First-principles data

MgPSe3 on SnS by r2SCAN+rVV10 with HSE06 band edges -> conduction-band edge of MgPSe3 above that of SnS -0.612 eV
WSeS/MoSeS bilayer by r2SCAN+rVV10 with HSE06 band edges -> conduction-band edge of WSeS above that of MoSeS 0.346 eV
MoSSe/PtSeS bilayer by r2SCAN+rVV10 with HSE06 band edges -> conduction-band edge of MoSSe above that of PtSeS 0.862 eV
MgAl2Se4 on In2Se3-tet by r2SCAN+rVV10 with HSE06 band edges -> conduction-band edge of MgAl2Se4 above that of In2Se3-tet 0.717 eV
PtSTe on PtSeTe by r2SCAN+rVV10 with HSE06 band edges -> conduction-band edge of PtSTe above that of PtSeTe -0.0504 eV
AlOCl/MoS2 bilayer by r2SCAN+rVV10 with HSE06 band edges -> conduction-band edge of AlOCl above that of MoS2 2.81 eV
InOCl/arsenene bilayer by r2SCAN+rVV10 with HSE06 band edges -> conduction-band edge of InOCl above that of arsenene -0.851 eV
Sb2Te2Se on SnSe2 by r2SCAN+rVV10 with HSE06 band edges (remark: unreliable, as it has next to no gap) -> conduction-band edge of Sb2Te2Se above that of SnSe2 0.465 eV